Task: estimate the r2SCAN+U result for LaCrSbO6 (space group Cc).
Answer: phonon cutoff frequency 731 cm^-1, highest Γ-point LO phonon wavenumber 731 cm^-1, phonon band center 371 cm^-1, Debye temperature from the mean phonon frequency 712 K, largest gap in the phonon spectrum 18 cm^-1 and zero-point vibrational energy 69.1 meV atom⁻¹

Q: What does HSE give for oxygen-site chlorine neighboring zinc-site tin in wurtzite ZnO (space group P6_3mc)?
A: The net spin moment at charge +3 is 0 Bohr magnetons and the net spin moment at charge +1 is 0 Bohr magnetons.

Q: What does r2SCAN+rVV10 give for AlP(100) (F-43m)/HfO2(001) (P4_2/nmc)?
A: The interfacial work of separation is 1.06 J/m2, the d_min (film–substrate) is 1.78 Å and the interface dipole potential step ΔV is 0.838 eV.

Task: estimate the r²SCAN result for Ba3Ag4Ga4 (space group Immm).
Answer: average volume of barium atoms by Bader partitioning 28.4 Å3, average volume of silver atoms by Bader partitioning 27.9 Å3 and average volume of gallium atoms by Bader partitioning 24.4 Å3

Task: estimate the r²SCAN result for ScHf4Fe5 (space group P4/mmm).
Answer: bare plasma frequency ωpl 3.89 eV, Fermi velocity vF (rms) 6.25 ×10⁵ m/s, resistivity–mean free path product (ρλ) 20.6 ×10⁻¹⁶ Ω m², minimum plasma energy ħω_p 3.26 eV, maximum plasma energy ħω_p 4.17 eV and resistivity–mean free path product along the best axis 17.8 ×10⁻¹⁶ Ω m²

Task: estimate the HSE06+D3 result for C10H10O4S2 (space group P-1) (pressurized to 4 GPa).
Answer: computed lowest direct bandgap 3.943 eV and harmonic mean of the directional hole effective masses 1.191 m₀

Q: What does HSE12 give for the (11-20) surface of ScVB4 (space group P6/mmm) (9.1 Å film)?
A: The DOS near EF (about ±0.2 eV) is 0.162 states/eV per atom.

Q: What does r²SCAN give for UMn2Ge2 (space group I4/mmm)?
A: The Re εr at 633 nm wavelength is 7.0 and the dielectric loss factor ε″ at 633 nm wavelength is 19.

Task: estimate the r2SCAN with hybrid band edges result for amorphous Zr0.6Ti0.4O2 on monolayer MoS2 (remark: a learned potential made the glass; this method failed its lab check).
Answer: conduction-edge offset (Zr0.6Ti0.4O2 minus MoS2) 1.187 eV and valence-edge offset (barrier for holes from MoS2 into Zr0.6Ti0.4O2) 1.716 eV

Task: estimate the r²SCAN result for hafnium-site magnesium neighboring hydrogen in an interstitial position in HfO2 (space group Pca2_1).
Answer: Eb (positive if bound) for Mg_Hf^{2-} + H_i^{+} -> (Mg_Hf–H_i)^{-} 0.85 eV and Eb (positive if bound) for Mg_Hf^{2-} + H_i^{-} -> (Mg_Hf–H_i)^{3-} -0.04 eV

Task: estimate the r²SCAN result for Ca5(PO4)3 (space group P63/m).
Answer: zz component of the P electric-field-gradient tensor in its principal axis system 0.58 ×10²¹ V/m² and asymmetry parameter η of the P EFG tensor 1

Q: What does r²SCAN give for a self-trapped hole in Mg3(BO3)F3 (space group P63/m)?
A: The self-trapping energy is 1.33 eV, the Et − Ev is 3.00 eV and the distortion energy E_dist is 1.67 eV.

Q: What does r²SCAN give for CaCuO2 (space group Cmmm)?
A: The avg. spin mag. moment per Cu (own + induced) is 0.68 Bohr magnetons.

Task: estimate the SCAN+rVV10 result for AuAg3 (space group Pmm2).
Answer: atomic volume 16.9 Å^3/atom

Q: What does r2SCAN+U+rVV10 give for K2CdCrCl6 (space group P2_1/c)?
A: The average Bader charge of K is 0.87 e, the average Bader charge of Cd is 1.21 e, the average Bader charge of Cr is 1.41 e and the average Bader charge of Cl is -0.73 e.

Q: What does r²SCAN give for Cu3Al (space group I4/mmm)?
A: The C11 is 161 GPa, the C12 is 149 GPa, the C13 is 144 GPa, the C33 is 170 GPa, the C44 is 95.3 GPa and the C66 is 107 GPa.

Q: What does HSE06 with independent particles give for Na2MnO3 (space group C2/m) (wavelength: 214)?
A: The HSE06 absorption coefficient at 214 nm is 55.27 per μm, the ion-clamped IPA dielectric constant computed on HSE06 bands is 4.26 and the Abbe number from the HSE06 band structure is 14.6.

Task: estimate the r²SCAN result for SrZrPd2 (space group P4/mmm).
Answer: elastic shear modulus 30.6 GPa, Young's modulus 81.2 GPa, lateral contraction ratio ν 0.33, D_calc 7.36 g cm⁻³, bulk modulus 78.0 GPa and universal elastic anisotropy (AU) 0.41

Q: What does r2SCAN+rVV10 and r2SCAN give for MgBeTe2 (space group Pmn2_1)?
A: The maximum thickness-shear-mode (TSM) coupling coefficient k² is 0.2 %, the thin-film piezo coefficient e31f (max.) is 0.07 C m⁻² and the maximum thin-film energy harvesting figure of merit is 0.06 GPa.

Q: What does r²SCAN give for CeCo2Si2 (space group I4/mmm) (remark: metallic, and in good metals electrons carry most of the heat)?
A: The Pugh's ductility index (B/G) is 1.70, the longitudinal speed of sound is 5.80 km s⁻¹, the vt is 3.33 km s⁻¹, the Debye velocity is 3.70 km s⁻¹, the θ_Debye is 444 K and the minimum phonon thermal conductivity is 1.1 W m⁻¹ K⁻¹.

Q: What does r²SCAN give for Ba3La2(CO3)5F2 (space group C2/m)?
A: The compression modulus is 73 GPa.

Q: What does r2SCAN+rVV10 give for MoS2(0001) (P6_3/mmc)/SiO2(101) (P4_12_12)?
A: The d_min (film–substrate) is 1.61 Å and the interface dipole potential step ΔV is -1.94 eV.

Task: estimate the r2SCAN+rVV10 shifted to the HSE06 gap result for C12H16Cl2O3S (space group P-1).
Answer: threshold energy for direct absorption of 1 per micrometer 5.12 eV, computed absorption threshold measured from the band-gap energy 0.08 eV, threshold energy for direct absorption of 10 per micrometer 5.14 eV, α_dir(589 nm) 0.00 per μm and ideal solar cell efficiency for a 0.5 μm thick absorber with direct absorption only 0.0 %

Task: estimate the r²SCAN result for perovskite LaErO3.
Answer: root-mean-square displacement of lanthanum atoms along a at 298 K 0.073 Å, r.m.s. amplitude of vibration of lanthanum parallel to the b axis at 298 K 0.088 Å, √⟨u_c²⟩ of La at 298 K 0.078 Å, root-mean-square displacement of erbium atoms along a at 298 K 0.063 Å, r.m.s. amplitude of vibration of erbium parallel to the b axis at 298 K 0.065 Å and √⟨u_c²⟩ of Er at 298 K 0.064 Å

Q: What does r²SCAN give for WMo4Cr (space group P4/mmm)?
A: The imaginary part of the interband dielectric function at 3 eV is 25 and the imaginary part of the interband dielectric function at 5 eV is 20.

Q: What does r2SCAN+U give for ordered Sr0.75Ca0.25CuO2 (space group Pmmm)?
A: The Cu 3d electron count per atom (filled states) is 9.3, the centre of gravity of the occupied Cu 3d states with respect to the top of the valence band is -4.24 eV, the O 2p electron count per atom (filled states) is 5.3 and the centre of gravity of the occupied O 2p states with respect to the top of the valence band is -2.48 eV.

Q: What does r²SCAN give for a configurationally random alloy of Rh0.767Ru0.233Al (space group Pm-3m)?
A: The enthalpy of formation is -1.11 eV atom⁻¹.

Q: What does r²SCAN give for YNi2Zn (space group P6_3/mmc)?
A: The Re εr at 633 nm wavelength is -3.1 and the dielectric loss factor ε″ at 633 nm wavelength is 18.

Task: estimate the the study of adsorption in HSE06 (starting from r2SCAN's structures) result for a Li3Ni2In3(0001) slab (space group R3m).
Answer: hydrogen adsorption energy calculated with the HSE06 hybrid functional -0.87 eV, ΔE_ads(CO) at the HSE06 level -1.92 eV and HSE06 adsorption energy difference E_ads(H) − E_ads(CO) 1.05 eV

Q: What does r²SCAN give for La2HfO5 (space group Cmcm) (at 300 K)?
A: The cubic anharmonic force as a percentage of the harmonic force at classical thermal displacements is 15, the four-phonon scattering as a percentage of all scattering of heat-carrying phonons is 7 and the percent of lattice heat conduction due to interband phonon tunneling is 6.

Task: estimate the r²SCAN result for a Sr2IrSi3(001) slab (space group Fmmm) (2 Sr termination above 2 Si and, on the other side, 2 Si termination above IrSi).
Answer: average surface formation energy 1.21 J/m2 and isotropic part of the mean tensile surface stress -0.4 N/m

Task: estimate the r²SCAN result for MoBe22 (space group Fd-3m).
Answer: Mo 4d electron count per atom (filled states) 5.4 and DOS-weighted average of E − EF over occupied Mo 4d states -2.49 eV